Computed values

Au2 Ca1 S4 Sn1 (space group I222), hole-type charge carriers by r²SCAN + spin-orbit coupling => Seebeck coefficient at 900 K and a carrier concentration of 1e+18 cm⁻³ 605 uV/K, Seebeck coefficient at 900 K and a carrier concentration of 1e+19 cm⁻³ 408 uV/K, Seebeck coefficient at 900 K and a carrier concentration of 1e+20 cm⁻³ 217 uV/K, Seebeck coefficient at 900 K and a carrier concentration of 1e+21 cm⁻³ 77 uV/K
rock-salt PbTe (space group Fm3̄m), hole-type charge carriers by r²SCAN + spin-orbit coupling (remark: The undoped crystal's own electrons and holes change the coefficient by 10 μV/K or more up to 10¹⁸ per cm³ at 300 K, up to 10¹⁹ at 600 K and up to 10²⁰ at 900 K, and the second set's often at heavier doping and lower temperature too. Those values hang on the gap, and on giving electrons and holes the same relaxation time. r2SCAN usually makes a gap too narrow. HSE06 gives these bands a gap of 0.20 eV) => Seebeck coefficient at 900 K and a carrier concentration of 1e+18 cm⁻³ 7 uV/K, Seebeck coefficient at 900 K and a carrier concentration of 1e+19 cm⁻³ 81 uV/K, Seebeck coefficient at 900 K and a carrier concentration of 1e+20 cm⁻³ 269 uV/K, Seebeck coefficient at 900 K and a carrier concentration of 1e+21 cm⁻³ 147 uV/K
Ga2 S2 Se2 Sr1 (space group Cccm), hole-type charge carriers by HSE06 + spin-orbit coupling => Seebeck coefficient at 900 K and a carrier concentration of 1e+18 cm⁻³ 696 uV/K, Seebeck coefficient at 900 K and a carrier concentration of 1e+19 cm⁻³ 498 uV/K, Seebeck coefficient at 900 K and a carrier concentration of 1e+20 cm⁻³ 301 uV/K, Seebeck coefficient at 900 K and a carrier concentration of 1e+21 cm⁻³ 125 uV/K
Ag2HgGeTeS3 (space group Cm), electrons by HSE06 + spin-orbit coupling => Seebeck coefficient at 900 K and a carrier concentration of 1e+18 cm⁻³ -372 uV/K, Seebeck coefficient at 900 K and a carrier concentration of 1e+19 cm⁻³ -214 uV/K, Seebeck coefficient at 900 K and a carrier concentration of 1e+20 cm⁻³ -90 uV/K
CrVO4-type TlPO₄, electrons in the conduction band by HSE06 + spin-orbit coupling => Seebeck coefficient at 900 K and a carrier concentration of 1e+18 cm⁻³ -500 uV/K, Seebeck coefficient at 900 K and a carrier concentration of 1e+19 cm⁻³ -304 uV/K, Seebeck coefficient at 900 K and a carrier concentration of 1e+20 cm⁻³ -130 uV/K
RbLaF4 (space group Pnma), electrons by r²SCAN + spin-orbit coupling (remark: The electrons are so heavy that they may hop rather than move in bands, which the calculation assumes) => Seebeck coefficient at 900 K and a carrier concentration of 1e+18 cm⁻³ -939 uV/K, Seebeck coefficient at 900 K and a carrier concentration of 1e+19 cm⁻³ -741 uV/K, Seebeck coefficient at 900 K and a carrier concentration of 1e+20 cm⁻³ -542 uV/K, Seebeck coefficient at 900 K and a carrier concentration of 1e+21 cm⁻³ -344 uV/K
Ba3 Ca1 O9 Ta2 (space group P3̄m1), hole-type charge carriers by r²SCAN + spin-orbit coupling => Seebeck coefficient at 900 K and a carrier concentration of 1e+18 cm⁻³ 846 uV/K, Seebeck coefficient at 900 K and a carrier concentration of 1e+19 cm⁻³ 647 uV/K, Seebeck coefficient at 900 K and a carrier concentration of 1e+20 cm⁻³ 449 uV/K, Seebeck coefficient at 900 K and a carrier concentration of 1e+21 cm⁻³ 251 uV/K
Ag1 As1 S1 (space group Pnma), electrons in the conduction band by HSE06 + spin-orbit coupling => Seebeck coefficient at 900 K and a carrier concentration of 1e+18 cm⁻³ -231 uV/K, Seebeck coefficient at 900 K and a carrier concentration of 1e+19 cm⁻³ -418 uV/K, Seebeck coefficient at 900 K and a carrier concentration of 1e+20 cm⁻³ -252 uV/K, Seebeck coefficient at 900 K and a carrier concentration of 1e+21 cm⁻³ -81 uV/K
Ag2 Al2 Se3 Te1 (space group C2), hole-type charge carriers by r²SCAN + spin-orbit coupling => Seebeck coefficient at 900 K and a carrier concentration of 1e+18 cm⁻³ 750 uV/K, Seebeck coefficient at 900 K and a carrier concentration of 1e+19 cm⁻³ 552 uV/K, Seebeck coefficient at 900 K and a carrier concentration of 1e+20 cm⁻³ 356 uV/K, Seebeck coefficient at 900 K and a carrier concentration of 1e+21 cm⁻³ 173 uV/K
Ag2 S4 Si1 Zn1 (space group Pc), hole-type charge carriers by HSE06 + spin-orbit coupling => Seebeck coefficient at 900 K and a carrier concentration of 1e+18 cm⁻³ 770 uV/K, Seebeck coefficient at 900 K and a carrier concentration of 1e+19 cm⁻³ 572 uV/K, Seebeck coefficient at 900 K and a carrier concentration of 1e+20 cm⁻³ 377 uV/K, Seebeck coefficient at 900 K and a carrier concentration of 1e+21 cm⁻³ 201 uV/K
C16H16I2O14Zn2 (space group C2), electrons by HSE06 + spin-orbit coupling (remark: The electrons are so heavy that they may hop rather than move in bands, which the calculation assumes) => Seebeck coefficient at 900 K and a carrier concentration of 1e+18 cm⁻³ -740 uV/K, Seebeck coefficient at 900 K and a carrier concentration of 1e+19 cm⁻³ -542 uV/K, Seebeck coefficient at 900 K and a carrier concentration of 1e+20 cm⁻³ -342 uV/K, Seebeck coefficient at 900 K and a carrier concentration of 1e+21 cm⁻³ -137 uV/K
As1 Na3 (space group P6₃/mmc), electrons in the conduction band by HSE06 + spin-orbit coupling => Seebeck coefficient at 900 K and a carrier concentration of 1e+18 cm⁻³ -311 uV/K, Seebeck coefficient at 900 K and a carrier concentration of 1e+19 cm⁻³ -169 uV/K
C1 Ca1 N2 (space group R3̄m), hole-type charge carriers by r²SCAN + spin-orbit coupling => Seebeck coefficient at 900 K and a carrier concentration of 1e+18 cm⁻³ 733 uV/K, Seebeck coefficient at 900 K and a carrier concentration of 1e+19 cm⁻³ 535 uV/K, Seebeck coefficient at 900 K and a carrier concentration of 1e+20 cm⁻³ 339 uV/K, Seebeck coefficient at 900 K and a carrier concentration of 1e+21 cm⁻³ 161 uV/K
Cl2 Li5 N1 (space group R3̄m), electrons in the conduction band by r²SCAN + spin-orbit coupling => Seebeck coefficient at 900 K and a carrier concentration of 1e+18 cm⁻³ -652 uV/K, Seebeck coefficient at 900 K and a carrier concentration of 1e+19 cm⁻³ -454 uV/K, Seebeck coefficient at 900 K and a carrier concentration of 1e+20 cm⁻³ -262 uV/K, Seebeck coefficient at 900 K and a carrier concentration of 1e+21 cm⁻³ -102 uV/K
Cd2 O1 S1 (space group Cm), electrons in the conduction band by HSE06 + spin-orbit coupling => Seebeck coefficient at 900 K and a carrier concentration of 1e+18 cm⁻³ -404 uV/K, Seebeck coefficient at 900 K and a carrier concentration of 1e+19 cm⁻³ -216 uV/K, Seebeck coefficient at 900 K and a carrier concentration of 1e+20 cm⁻³ -77 uV/K
Ba2HoTaO6 (space group I4/m), electrons by HSE06 => Seebeck coefficient at 900 K and a carrier concentration of 1e+18 cm⁻³ -742 uV/K, Seebeck coefficient at 900 K and a carrier concentration of 1e+19 cm⁻³ -543 uV/K, Seebeck coefficient at 900 K and a carrier concentration of 1e+20 cm⁻³ -347 uV/K, Seebeck coefficient at 900 K and a carrier concentration of 1e+21 cm⁻³ -160 uV/K